First-principles data

GaAlBP$_{3}$ [Cm] | PET-OMAD-S (machine-learned potential) (remark: without LO-TO splitting) | top zone-centre optical mode: 682 cm^-1
Ca$_{3}$B$_{2}$N$_{4}$ [Pnnm] | r2SCAN (remark: without LO-TO splitting) | top zone-centre optical mode: 1816 cm^-1
TiIrCu [Cmcm] | PBEsol (remark: without LO-TO splitting) | top zone-centre optical mode: 295 cm^-1
Ca5Se4Te [I4/m], -2% biaxial strain in the (001) plane | r2SCAN (remark: without LO-TO splitting) | top zone-centre optical mode: 231 cm^-1
Pd$_{4}$PtAg$_{4}$ [I4/mmm], +2% [001] uniaxial strain | PBEsol (remark: without LO-TO splitting) | top zone-centre optical mode: 186 cm^-1
rhombohedral graphite (C), at a pressure of 2 GPa | rev-vdW-DF2 (remark: without LO-TO splitting) | top zone-centre optical mode: 1561 cm^-1 [expt.: C (diamond, Fd-3m) at ambient pressure: highest zone-centre phonon 1332 cm⁻¹ (single crystal, T2g, Raman)]
Mg$_{3}$Mn$_{3}$Se$_{4}$Te$_{2}$ [P3m1], (0001)-plane biaxial strain: +2% | HSE06 (remark: not the ground state; without LO-TO splitting) | top zone-centre optical mode: 302 cm^-1
rhombohedral RbK2LuBr6 [R3] | MACE-MPA-0 (machine-learned potential) (remark: without LO-TO splitting) | top zone-centre optical mode: 155 cm^-1